Calculated properties

We ran r2SCAN+U on FeNiMgLaO6 (space group Pc, #7) and found that its energy above hull (E_hull) is 117 meV per atom, its density of states at the Fermi level is 0.016 per eV per atom, its band-structure Sommerfeld coefficient γ_band is 0.4 mJ/(mol K²) and its ρ_calc is 5.82 g/cc.

When Bi4InMg5 (space group C2/m, #12) is calculated with r2SCAN+rVV10, the energy above hull (E_hull) is 69 meV per atom, the E_coh is 2.39 eV/atom, the density of states at the Fermi level is 0.15 per eV per atom, the band-structure Sommerfeld coefficient γ_band is 3.5 mJ/(mol K²), the ρ_calc is 6.07 g/cc and the spin-orbit-corrected formation energy per atom is -0.176 eV/atom.

When GaIn2Zr (space group I4/mmm, #139) is calculated with DFT-r2SCAN, the energy above hull (E_hull) is 13 meV per atom, the E_coh is 3.73 eV/atom, the density of states at the Fermi level is 0.27 per eV per atom, the band-structure Sommerfeld coefficient γ_band is 2.60 mJ/(mol K²) and the ρ_calc is 7.86 g/cc.

When yttrium orthovanadate (YVO4) (space group I41/amd, #141) (element: V) is calculated with r2SCAN+U, harmonic, at constant volume, the phonon heat capacity at 298 K in the harmonic approximation (r2SCAN+U) is 110.4 J/(mol K). In the lab, YVO4 (I41/amd) shows a heat capacity of 115 J/(mol K) (zircon, 298 K).

We ran r2SCAN+rVV10 on ordered Hg0.25Cd0.75Te (space group P-4m2, #115) and found that its phonon contribution to the entropy (T = 50 K) is 24.0 J/(mol K), its phonon contribution to the entropy (T = 100 K) is 48.4 J/(mol K), its phonon contribution to the entropy (T = 200 K) is 79.4 J/(mol K), its phonon contribution to the entropy (T = 298 K) is 98.6 J/(mol K), its phonon contribution to the entropy (T = 600 K) is 133.2 J/(mol K) and its phonon contribution to the entropy (T = 1000 K) is 158.6 J/(mol K).

When Pd6La2Sb (space group C2/m, #12) is calculated with DFT-r2SCAN, the energy above hull (E_hull) is 55 meV per atom, the E_coh is 4.70 eV/atom, the density of states at the Fermi level is 0.75 per eV per atom, the band-structure Sommerfeld coefficient γ_band is 15.84 mJ/(mol K²), the ρ_calc is 9.55 g/cc and the spin-orbit-corrected formation energy per atom is -0.809 eV/atom.

When CrVO4-type InPO4 (space group Cmcm) is calculated with PET-OMAD-S (machine-learned potential), the lowest optical-branch frequency at the BZ center (negative for an imaginary mode) is 84.85 cm-1, the mean coefficient of linear thermal expansion at T = 300 K is 7.311 ppm/°C, the Grüneisen parameter at 300 K is 0.816, the molar heat capacity at constant pressure and 300 K is 101.94 J/(mol K) and the 298.15 K entropy is 103.62 J/(mol K).

We ran PBEsol+DMFT on a NiRh3(100) slab (space group I4/mmm, #139) (film 5.6 angstroms in thickness) and found that its Sommerfeld coefficient is 31.544 mJ/(mol K²).

We ran DFT-r2SCAN on Ti8V2Co (space group C2/m) and found that its energy above hull (E_hull) is 41 meV per atom, its E_coh is 4.72 eV/atom, its density of states at the Fermi level is 0.79 per eV per atom, its band-structure Sommerfeld coefficient γ_band is 20.5 mJ/(mol K²) and its ρ_calc is 5.15 g/cc.

When Co17La2 (space group R-3m, #166) (double counting: fixed, bands: pbesol, kelvin: 600) is calculated with PBEsol+DMFT at 600 K with a fixed double counting, the share of the density of states projected onto magnetic ions at the poorer gap edge in dynamical mean-field theory (0 if there is no gap or a wide band sets it) is 0.00 % and the electronic heat capacity coefficient by DMFT is 361 mJ/(mol K²).

We ran DFT-r2SCAN on Cr4InMnS8 (space group F-43m, #216) and found that its molar heat capacity at constant volume at 50 K is 55 J/(mol K), its molar heat capacity at constant volume at 100 K is 160 J/(mol K), its molar heat capacity at constant volume at 200 K is 274 J/(mol K), its molar heat capacity at constant volume at 298 K is 312 J/(mol K), its molar heat capacity at constant volume at 600 K is 339 J/(mol K) and its molar heat capacity at constant volume at 1000 K is 346 J/(mol K).

We ran r2SCAN+rVV10 on Sc2GdSe4 (space group P2/m, #10) and found that its energy above hull (E_hull) is 6 meV per atom, its E_coh is 5.39 eV/atom, its density of states at the Fermi level is 0.33 per eV per atom, its band-structure Sommerfeld coefficient γ_band is 5.39 mJ/(mol K²) and its ρ_calc is 5.47 g/cc.

We ran DFT-r2SCAN on Ag2PrSi2 (space group I4/mmm, #139) and found that its energy above hull (E_hull) is 0.0 meV per atom, its density of states at the Fermi level is 0.22 per eV per atom, its band-structure Sommerfeld coefficient γ_band is 2.65 mJ/(mol K²) and its ρ_calc is 7.09 g/cc.

When PtFe4V (space group F-43m, #216) is calculated with DFT-r2SCAN, the energy above hull (E_hull) is 82 meV per atom, the E_coh is 4.99 eV/atom, the density of states at the Fermi level is 0.57 per eV per atom, the band-structure Sommerfeld coefficient γ_band is 8.04 mJ/(mol K²), the ρ_calc is 10.15 g/cc and the spin-orbit-corrected formation energy per atom is -0.155 eV/atom.

When ZnAu3Sr4 (space group Pmm2, #25) is calculated with DFT-r2SCAN, the energy above hull (E_hull) is 4 meV per atom, the E_coh is 3.03 eV/atom, the density of states at the Fermi level is 0.55 per eV per atom, the band-structure Sommerfeld coefficient γ_band is 10.32 mJ/(mol K²), the ρ_calc is 7.00 g/cc and the spin-orbit-corrected formation energy per atom is -0.671 eV/atom.

We ran DFT-r2SCAN on Mn2CuGa4 (space group I4/mmm) and found that its energy above hull (E_hull) is 79 meV per atom, its E_coh is 3.20 eV/atom, its density of states at the Fermi level is 0.32 per eV per atom, its band-structure Sommerfeld coefficient γ_band is 5.32 mJ/(mol K²) and its ρ_calc is 7.15 g/cc.